First-principles data

r2SCAN meta-GGA gives rhombohedral ordered Zr₀.₇₅Ti₀.₂₅Al₂ (space group No. 160) a B_0 of 121 GPa.
PET-OMAD-S (machine-learned potential) predicts that CdHg4Se3S2 (space group P1) has a B_0 of 53 GPa.
r2SCAN meta-GGA gives cubic Pd₇Ge (space group No. 225) a B_0 of 182 GPa.
r2SCAN+U gives triclinic Ti₅RuNb₁₈O₃₆ (space group No. 1) a B_0 of 157 GPa.
r2SCAN meta-GGA gives rhombohedral YAg₃S₃ (space group No. 148) a B_0 of 72 GPa.
r2SCAN meta-GGA gives VCo2Zn (space group Fm-3m) a B_0 of 187 GPa.
r2SCAN meta-GGA gives tetragonal ScRhPtSn (space group No. 119) a B_0 of 168 GPa.
PET-OMat-S (machine-learned potential) gives Ti4AgAl5 (space group P4/mmm) a B_0 of 107 GPa.
PET-OMat-S (machine-learned potential) gives MnZnCu2Te4 (space group P-42m) (remark: not the ground state) a B_0 of 22 GPa.
r2SCAN meta-GGA predicts that tetragonal Ta₂Nb₃In (space group No. 123) has a B_0 of 168 GPa.
r2SCAN meta-GGA predicts that CaTiSi2O7 (space group C2) has a B_0 of 159 GPa.
r2SCAN meta-GGA gives monoclinic Au₃AlBi₂ (space group No. 6) a B_0 of 78 GPa.